Computed values

Compound, Space group, Theory, Result
ZrTiTa2Nb4Ge4, I4mm, DFT (PBEsol), unit-cell volume 409.0 Å³; number of formula units Z 2
half-Heusler ScNiBi, F-43m, DFT (PBEsol), unit-cell volume (Z = 4) 234.3 Å³
WMo2ReS8, P-6m2, vdW-DF-C09, unit-cell volume 206.8 Å³; number of atoms in the cell 12
Fe4Co, Fmmm, MEAM (force field), unit-cell volume (Z = 4) 232.0 Å³; volume per atom 11.60 Å³
Li4Cd5V8O27, P3, DFT (r2SCAN), unit-cell volume 477.8 Å³; number of formula units Z 1
PaHBr2, R3m, r²SCAN+rVV10, unit-cell volume (hexagonal axes) 278.8 Å³; number of formula units Z 3; volume per atom 23.23 Å³
Co3Rh, Pm-3m, DFT (r2SCAN), unit-cell volume 47.56 Å³; number of atoms in the cell 4
CuGa2PSe2, I-4m2, DFT (PBEsol), unit-cell volume 252.5 Å³; number of formula units Z 2
La2Au3Ga5, P4mm, DFT (r2SCAN), unit-cell volume 206.8 Å³; number of atoms in the cell 10
ZrMoN2, R-3m, DFT (r2SCAN), "unit-cell volume (hexagonal axes, Z = 3) 132.2 Å³; volume per atom 11.02 Å³"
Fe5Ni7, P4/mmm, DFT (r2SCAN), unit-cell volume 132.7 Å³; number of formula units Z 1; volume per atom 11.06 Å³
Ba2MgF6, I4/mmm, hybrid DFT (HSE06), unit-cell volume 271.3 Å³; number of formula units Z 2; volume per atom 15.07 Å³
Mg2ScAg3, P4/mmm, hybrid DFT (HSE06), unit-cell volume (Z = 1) 114.6 Å³
HfVCSi, R3m, SevenNet-l3i5 (machine-learned potential), "unit-cell volume (hexagonal axes, 12 atoms) 161.7 Å³; volume per atom 13.47 Å³"
SnGe3Si8, P3m1, DFT (PBEsol), unit-cell volume 260.5 Å³; number of atoms in the cell 12
B2ClBr5, Pm, r²SCAN+D3(BJ), unit-cell volume 238.9 Å³; number of formula units Z 1